DFT results

With r²SCAN+rVV10, we obtain for SrSb (P$\bar{6}$2m) a threshold photon energy ħω_ib for interband absorption of 1.29 eV, a solar energy absorption of an opaque layer of 64 %, a light transmittance τ$_v$ of a 10 nm layer of 46 %, a hyperbolic bandwidth of 0.00 eV and an average interband contribution to Im(ε) in the 800–2500 nm range of 1.8.